DFT results

compound; space group; system; method; remark; result; measured
CoGa3/GaN(000-1) interface; -; -; r²SCAN with HSE06 band edges; this method failed its lab check; "n-type Schottky barrier 0.88 eV; p-type Schottky barrier 2.28 eV"; -
AlAg2Ca3; #123; -; GGA-PBEsol; -; lowest ω_opt(Γ) (< 0 if imaginary) 64.03 cm-1; -
Al5Sc; #65; -; r²SCAN; -; "bare plasma frequency ωpl 5.82 eV; RMS Fermi velocity 8.32 ×10⁵ m/s; electrical resistivity times electron MFP 13.0 ×10⁻¹⁶ Ω m²; smallest principal plasma frequency 5.25 eV; highest plasma frequency ωp in any direction 6.29 eV; ρλ product along the best axis 11.6 ×10⁻¹⁶ Ω m²"; -
La2CuGaS5; Cmc21; -; r²SCAN; -; "energy above the ground-state hull 49 meV per atom; cohesive energy of the solid 4.93 eV per atom; density 4.85 g/cm3"; -
AlPTe4; #112; T = 300 K; r²SCAN+rVV10; -; "percentage ratio of third-order to harmonic forces under classical thermal sampling 18; four-phonon percentage of the total scattering rate of heat-carrying phonons 12; percent of lattice heat conduction due to interband phonon tunneling 13"; -
Mn2Na3Se4; #15; -; r²SCAN+rVV10; -; "energy above the ground-state hull 20 meV per atom; cohesive energy of the solid 3.43 eV per atom; density 3.89 g/cm3"; -
La2Zr2O5Se2; I4/mmm; electrons; r²SCAN+SOC; -; "Seebeck coefficient S at T = 900 K and doping concentration 1e+18 cm⁻³ -686 μV/K; Seebeck coefficient S at T = 900 K and doping concentration 1e+19 cm⁻³ -488 μV/K; Seebeck coefficient S at T = 900 K and doping concentration 1e+20 cm⁻³ -290 μV/K; Seebeck coefficient S at T = 900 K and doping concentration 1e+21 cm⁻³ -99 μV/K"; -
Ag5LaBa2S6; #12; Zr_La center; r²SCAN with HSE06 band edges; further charges may be stable; "zero-phonon energy for hole capture at a centre of charge 0 1.62 eV; lattice reorganization energy λ (h⁺ capture, initial q = 0) 0.39 eV; average phonon energy ⟨ħω⟩ for hole trapping at a defect of charge 0 28 meV; Huang–Rhys factor S (lower bound, hole capture, q = 0) 14.2; classical hole capture barrier (q = 0) 0.96 eV; peak emission energy Eem for hole capture at charge 0 (if radiative) 1.23 eV"; -
AuNi2Ca2; #71; -; r²SCAN; -; "450 nm reflectance 52 %; 550 nm reflectance 52 %; 633 nm reflectance 50 %; 650 nm reflectance 50 %"; -
Fe5Sc2C4; #69; -; r²SCAN; -; "Vzz at the Sc nucleus -0.82 ×10²¹ V/m²; ηQ(Sc) 0.66; magnitude of e²qQ/h at the Sc site 4.37 MHz; highest-frequency Sc NQR line 0.894 MHz; Vzz at the C nucleus -1.33 ×10²¹ V/m²; ηQ(C) 1"; -
CuTi4C2S; #187; -; r²SCAN; -; "ħω_p (intraband, unscreened) 2.99 eV; smallest principal Drude plasma energy ħω_p 2.30 eV; position of the lowest plasmon resonance 10.17 eV; solar absorptivity of the opaque material 47 %; luminous transmittance T_lum for a 10 nm thin film 32 %; width of the photon-energy range with hyperbolic dispersion 0.00 eV"; -
CrV6Ge; #143; -; GGA-PBEsol; -; "N(E) within ~0.4 eV of EF 1.033 states/eV per atom; energy relative to the ordered Pm-3 structure -10.36 meV per atom"; -
Hf4N2AsTe; #187; -; optB88-vdW; -; formation energy from the elements -1.25 eV per atom; -
CuMg2; #140; -; r²SCAN; -; "width of the photon-energy range with hyperbolic dispersion 0.00 eV; average interband ε₂ between 800 and 2500 nm 53"; -
Ni2CaP2; #129; -; r²SCAN; -; "volume-normalised absorption cross-section of a small spherical particle in water over 400–700 nm 26 μm²/μm³; volume-normalised absorption cross-section of a small spherical particle in water over 700–1350 nm 6.7 μm²/μm³"; -
Tm2O3/1L-MoS2 stack; -; -; r²SCAN with hybrid band edges; "a learned potential made the glass; this method failed its lab check; 4f levels left out"; conduction band offset (Tm2O3 minus MoS2) 3.193 eV; -
AuBaKS2; #13; -; r²SCAN+rVV10; -; "me* along [101] 0.34 m_e; electron effective mass me* along the b direction 0.65 m_e; me* (8° from [10−1]) 1.4 m_e"; -
Nb3WMo4; P4/mmm; -; r²SCAN; -; "shear modulus μ 95.0 GPa; E 252 GPa; Poisson's ratio 0.33; density 10.7 g/cm3; bulk modulus under hydrostatic loading 242 GPa; AU 0.56"; -
MnPS; Pmn21; -; r²SCAN; -; "volume dependence of the magnetic moment, ∂ln m/∂ln V 0.78; bulk modulus under hydrostatic loading 59.8 GPa"; -
BaSiO3; #19; V_Si center; r²SCAN with HSE06 band edges; -; "number of unpaired electrons (q = +2) 2; number of unpaired electrons (q = +1) 1; number of unpaired electrons (q = 0) 2; number of unpaired electrons (q = -1) 1; number of unpaired electrons (q = -2) 0.00; number of unpaired electrons (q = -4) 0.00"; -
Mn4As6S3; #160; -; r²SCAN; -; net magnetization 0.00 Bohr magnetons per atom; -
In2Ga3Sb2As3; Imm2; -; MACE-MPA-0 (machine-learned potential); -; formation energy from the elements -0.21 eV per atom; -
InSb-I; -; -; HSE; -; calculated band gap 0.37 eV; band gap = 0.18 eV (sphalerite, at Γ)
Ga2NaKCl8; #148; -; r²SCAN+rVV10 shifted to the HSE06 gap; -; "RI (long-wavelength limit) 1.68; high-frequency dielectric constant 2.81; n(589 nm) 1.70; Δn (long-wavelength limit) 0.011; Δn at 589 nm 0.012; Abbe value 45"; -